Calculations on Zn2SnS4 in I-4 with r²SCAN+rVV10 yield a rigidity modulus of 27 GPa and an E of 68 GPa.